{"compound": "C6H5O3PSn", "space_group": "Cc", "method": "r²SCAN+rVV10", "principal EFG component V_zz at the Sn site [×10²¹ V/m²]": -25.2, "η_Q(Sn)": 0.25, "principal EFG component V_zz at the P site [×10²¹ V/m²]": -1.86, "η_Q(P)": 0.25}